First-principles data

Task: estimate the r2SCAN result for Tm3Au3Sb4 (I-43d, #220).
Answer: antimony electric field gradient (V_zz) -22.9 ×10²¹ V/m², Sb-site field-gradient asymmetry parameter 0.00, magnitude of C_Q(Sb) 300 MHz and highest nuclear quadrupole resonance frequency of antimony 90.1 MHz

Task: estimate the r2SCAN result for Ca3Rh4Ga4 (I-43m, #217).
Answer: calcium electric field gradient (V_zz) -5.32 ×10²¹ V/m², Ca-site field-gradient asymmetry parameter 0.00, magnitude of C_Q(Ca) 5.25 MHz, highest nuclear quadrupole resonance frequency of calcium 1.12 MHz, rhodium electric field gradient (V_zz) -4.91 ×10²¹ V/m² and Rh-site field-gradient asymmetry parameter 0.00

Q: What does r2SCAN give for Hf3ZnIn2 (P4/mmm, #123)?
A: The zinc electric field gradient (V_zz) is -4.00 ×10²¹ V/m², the Zn-site field-gradient asymmetry parameter is 0.00, the magnitude of C_Q(Zn) is 11.8 MHz, the highest nuclear quadrupole resonance frequency of zinc is 3.54 MHz, the indium electric field gradient (V_zz) is -13.5 ×10²¹ V/m² and the In-site field-gradient asymmetry parameter is 0.00.

Task: estimate the r2SCAN result for KSn(SO4)F (P-1, #2).
Answer: potassium electric field gradient (V_zz) -1.36 ×10²¹ V/m², K-site field-gradient asymmetry parameter 0.44, magnitude of C_Q(K) 1.98 MHz, highest nuclear quadrupole resonance frequency of potassium 1.02 MHz, tin electric field gradient (V_zz) -24.0 ×10²¹ V/m² and Sn-site field-gradient asymmetry parameter 0.21

Q: What does r2SCAN give for LaCu2SnSb (P4/nmm, #129)?
A: The antimony electric field gradient (V_zz) is 3.96 ×10²¹ V/m², the Sb-site field-gradient asymmetry parameter is 0.00, the magnitude of C_Q(Sb) is 52.0 MHz and the highest nuclear quadrupole resonance frequency of antimony is 15.6 MHz.

Q: What does r2SCAN give for Pa2NHSe2 (Ibam, #72)?
A: The nitrogen electric field gradient (V_zz) is -0.44 ×10²¹ V/m², the N-site field-gradient asymmetry parameter is 0.45, the magnitude of C_Q(N) is 0.218 MHz, the highest nuclear quadrupole resonance frequency of nitrogen is 0.188 MHz, the hydrogen electric field gradient (V_zz) is 0.08 ×10²¹ V/m² and the H-site field-gradient asymmetry parameter is 0.08.

Task: estimate the r2SCAN result for Hg3ZrS2F6 (P-3m1).
Answer: zirconium electric field gradient (V_zz) 1.69 ×10²¹ V/m², Zr-site field-gradient asymmetry parameter 0.00, magnitude of C_Q(Zr) 7.20 MHz, highest nuclear quadrupole resonance frequency of zirconium 2.16 MHz, sulfur electric field gradient (V_zz) -5.67 ×10²¹ V/m² and S-site field-gradient asymmetry parameter 0.00

Q: What does r2SCAN give for sulvanite-type copper niobium selenide?
A: The copper electric field gradient (V_zz) is -1.47 ×10²¹ V/m², the Cu-site field-gradient asymmetry parameter is 0.00, the magnitude of C_Q(Cu) is 7.83 MHz, the highest nuclear quadrupole resonance frequency of copper is 3.91 MHz, the niobium electric field gradient (V_zz) is 0.00 ×10²¹ V/m² and the selenium electric field gradient (V_zz) is -7.36 ×10²¹ V/m².

Q: What does r2SCAN+rVV10 give for K3Ag3HgBr8 (R-3m, #166)?
A: The potassium electric field gradient (V_zz) is -1.19 ×10²¹ V/m², the K-site field-gradient asymmetry parameter is 0.29, the magnitude of C_Q(K) is 1.74 MHz, the highest nuclear quadrupole resonance frequency of potassium is 0.882 MHz and the silver electric field gradient (V_zz) is 1.41 ×10²¹ V/m².

Q: What does r2SCAN give for Ca5Pd2Ag (I4/mcm, #140)?
A: The palladium electric field gradient (V_zz) is -6.53 ×10²¹ V/m², the Pd-site field-gradient asymmetry parameter is 0.20, the magnitude of C_Q(Pd) is 104 MHz, the highest nuclear quadrupole resonance frequency of palladium is 31.0 MHz, the silver electric field gradient (V_zz) is -4.25 ×10²¹ V/m² and the Ag-site field-gradient asymmetry parameter is 0.00.

Q: What does r2SCAN give for HgCrPoO6 (C2/c, #15)?
A: The chromium electric field gradient (V_zz) is -1.24 ×10²¹ V/m², the magnitude of C_Q(Cr) is 4.51 MHz, the highest nuclear quadrupole resonance frequency of chromium is 2.26 MHz and the polonium electric field gradient (V_zz) is 30.2 ×10²¹ V/m².

Q: What does r2SCAN+rVV10 give for C10H10N2O6 (P21/c)?
A: The nitrogen electric field gradient (V_zz) is -6.84 ×10²¹ V/m², the N-site field-gradient asymmetry parameter is 0.40, the magnitude of C_Q(N) is 3.38 MHz and the highest nuclear quadrupole resonance frequency of nitrogen is 2.87 MHz.

Task: estimate the r2SCAN+rVV10 result for Ca3Ac2UAs6 (C2/m, #12).
Answer: actinium electric field gradient (V_zz) 8.38 ×10²¹ V/m² and Ac-site field-gradient asymmetry parameter 0.09

Task: estimate the r2SCAN+U result for Mn2CrTi3(PO4)6 (R3).
Answer: chromium electric field gradient (V_zz) 0.55 ×10²¹ V/m², Cr-site field-gradient asymmetry parameter 0.00, magnitude of C_Q(Cr) 2.00 MHz and highest nuclear quadrupole resonance frequency of chromium 0.998 MHz

Q: What does r2SCAN give for K2CrPN4 (I-4, #82)?
A: The chromium electric field gradient (V_zz) is 2.17 ×10²¹ V/m², the Cr-site field-gradient asymmetry parameter is 0.00, the magnitude of C_Q(Cr) is 7.88 MHz, the highest nuclear quadrupole resonance frequency of chromium is 3.94 MHz, the phosphorus electric field gradient (V_zz) is 0.13 ×10²¹ V/m² and the P-site field-gradient asymmetry parameter is 0.00.

Task: estimate the r2SCAN result for Ti3MnIr4 (P4/mmm, #123).
Answer: manganese electric field gradient (V_zz) 0.52 ×10²¹ V/m², magnitude of C_Q(Mn) 4.16 MHz and highest nuclear quadrupole resonance frequency of manganese 1.25 MHz